MnPd [R-3m] by PBEsol (remark: not the ground state) => total spin moment 4.09 μB/formula unit
MnAl [Pm-3m] by RPBE (remark: another spin order may be lower) => total spin moment 1.88 μB/formula unit
Mn3Si2O(PO4)6 [R-3c] by r²SCAN+U => total spin moment 0.00 μB/formula unit
MoN2 [P-6m2] by r2SCAN => total spin moment 0.00 μB/formula unit
K2EuGeSe5 [P2_1/c] by revPBE (remark: it relaxed far from the starting structure; in its own antiferromagnetic order) => total spin moment 0.00 μB/formula unit
WFe2Al [Fm-3m] by PBE (remark: not the ground state) => total spin moment 0.89 μB/formula unit
zircon-type lutetium arsenate by r2SCAN => total spin moment 0.00 μB/formula unit
La2AgIn8 [P4/mmm] by revTPSS => total spin moment 0.00 μB/formula unit
La2SnS5 [Pbam] by r²SCAN+rVV10 => total spin moment 0.00 μB/formula unit
NaAgIn2Se4 [I-4] by r2SCAN => total spin moment 0.00 μB/formula unit
Ba2Ca2Al15 [R-3m] by r2SCAN => total spin moment 0.00 μB/formula unit
DySI [Pmmn] by HSE06+D3(BJ) (remark: not the ground state) => total spin moment 5.00 μB/formula unit
La4Cu2O4S3 [I4/mmm] by r²SCAN+rVV10 => total spin moment 0.00 μB/formula unit
Cd7(SH)S6Cl [P21/m] by HSE06+D3 => total spin moment 0.00 μB/formula unit
Ba2SnTe4 [P2_1] by r²SCAN+rVV10 => total spin moment 0.00 μB/formula unit
Ir2CoAl [P3m1] by PBEsol (remark: doubtful; another spin order may be lower) => total spin moment 1.13 μB/formula unit